[DFT-r2SCAN] Sc5Ga2Sb2 in Cmce: abs(CQ) for Sb = 23.3 MHz, highest pure quadrupole resonance frequency of antimony = 6.22 MHz
[HSE06+SOC] Ba₃ZnON₂ in P4/mmm, tetragonal: Sa (undoped, 900 K) = 93 uV/K, thermopower S (undoped, c direction, 600 K) = -916 uV/K, thermopower S (undoped, c direction, 900 K) = -692 uV/K
[r2SCAN+rVV10] I4/mcm Mo5Si3(110) on P6/mmm ScB2(10-11): ideal work of separation (W_sep) = 3.80 J/m2, shortest interatomic distance across the interface = 2.12 Å, contact potential difference V_CPD = 0.804 eV
[DFT-r2SCAN] Ba2AcPaN4 in P2/m: dNN(Pa–N) = 2.23 Å, dNN(Ac–N) = 2.66 Å, dNN(Ba–N) = 2.84 Å
[DFT (LDA)] Co21B6Sn2 in Fm-3m: near-Fermi-level density of states (DOS, window half-width ≈ 0.4 eV) = 1.294 states/eV per atom, spin polarisation in the vicinity of the Fermi level = -18.64 %, maximum spin magnetic moment on a single atom = 1.065 Bohr magnetons
[r2SCAN+rVV10] Ba₄O₃ in Pm3̄m, cubic, (3 1 0) surface: surface energy σ = 0.51 J/m2
[a dielectric-dependent hybrid+SOC] β-(Al0.125Ga0.875)2O3/β-(Al0.375Ga0.625)2O3, (2̄01) orientation, at the in-plane lattice constant of β-(Al0.125Ga0.875)2O3 (remark: this method failed a lab check: barrier for holes): valence band offset ΔEv (positive if lower in the second layer) = 0.104 eV
[r2SCAN+rVV10] C₁₈H₁₇NO₄ in P2₁, monoclinic: N 2p orbital occupancy per atom = 3.4, VBM-referenced center of mass of the occupied N 2p partial DOS = -5.85 eV
[r2SCAN+SOC] Hg2GeO4 in Fddd (remark: The undoped crystal's own electrons and holes change the coefficient by 10 μV/K or more up to 10¹⁸ per cm³ at 900 K, and the second set's often at heavier doping and lower temperature too. Those values hang on the gap, and on giving electrons and holes the same relaxation time. r2SCAN usually makes a gap too narrow. HSE06 gives these bands a gap of 2.47 eV): Seebeck coefficient S (undoped, DOS scattering, 900 K) = -837 uV/K
[DFT-HSE06] GdV₀.₁₂₅Al₀.₈₇₅O₃ in Pnma, orthorhombic, random substitutional alloy: calculated Eg = 3.12 eV
[DFT-r2SCAN] CaZrAs in P4/nmm: calcium electric field gradient (Vzz) = -2.18 ×10²¹ V/m², electric field gradient asymmetry η at the calcium nucleus = 0.00, abs(CQ) for Ca = 2.15 MHz, highest pure quadrupole resonance frequency of calcium = 0.461 MHz, zirconium electric field gradient (Vzz) = 2.58 ×10²¹ V/m², electric field gradient asymmetry η at the zirconium nucleus = 0.00
[HSE06+D3] Zr₃S₂Se₄ in R3, rhombohedral, +2% [0001] uniaxial strain, lateral dimensions fixed: lowest zone-center optical phonon frequency (negative if imaginary) = 64.39 1/cm
[DFT-r2SCAN] ZrVSi in P4/nmm, tetragonal: bulk modulus −V(∂P/∂V) = 153 GPa
[DFT-HSE06] c-boron nitride, C_N defect: defect magnetic moment μ in the q = +1 state = 0 Bohr magnetons, defect magnetic moment μ in the q = 0 state = 1 Bohr magnetons, defect magnetic moment μ in the q = -1 state = 0 Bohr magnetons
[rev-vdW-DF2] YZr2Zn9 in R-3m (remark: doubtful: it includes the strain energy of another functional's geometry): ΔHf = -0.31 eV atom⁻¹
[r2SCAN+rVV10] Ag₂TaSe₄ in P4̄2m, tetragonal: ħω_p (intraband, unscreened) = 2.07 eV, solar energy absorption of an opaque layer = 77 %, visible light transmittance of a 10 nm film = 85 %, width of the energy range where the principal components of Re ε differ in sign = 0.00 eV, mean imaginary dielectric constant ε₂ due to interband transitions at wavelengths of 800 to 2500 nm = 2.2
[DFT-r2SCAN] NaCdAsO₄ in Pnma, orthorhombic: effective mass of electrons = 0.37 m0
[r2SCAN+rVV10 with HSE06 band edges] Fm-3m PbS(100) on Fd-3m Ge(100): valence band offset ΔEv (positive if lower in the substrate) = -0.124 eV, conduction band offset ΔEc (positive if lower in the substrate) = -0.351 eV
[DFT-HSE06] LaPdGeP in P4/nmm, tetragonal (remark: doubtful: it includes the strain energy of another functional's geometry): ΔHf = -1.11 eV atom⁻¹
[DFT-HSE06] MgGa2H2F6 in P-3m1: calculated Eg = 7.66 eV
[DFT-r2SCAN] Mg₁₄FeZn in Amm2, orthorhombic: Fe 3d projected DOS at the Fermi level (states/eV per Fe atom) = 1.55, Zn 3d projected DOS at the Fermi level (states/eV per Zn atom) = 0.005
[r2SCAN+rVV10] KAu₃S₂ in R3̄m, rhombohedral (remark: doubtful: it includes the strain energy of another functional's geometry): ΔHf = -0.25 eV atom⁻¹
[r2SCAN+rVV10] Ba2MnScTe5 in Cmc21: root-mean-square displacement of Ba along one axis at 0 K = 0.043 Å, root-mean-square displacement of Mn along one axis at 0 K = 0.053 Å, root-mean-square displacement of Sc along one axis at 0 K = 0.052 Å, root-mean-square displacement of Te along one axis at 0 K = 0.044 Å
[r2SCAN+D3(BJ)-ATM] Ta₄Ru in I4/m, tetragonal, (1 1 0) surface, 10.2 Å thick: surface energy σ = 3.62 J/m2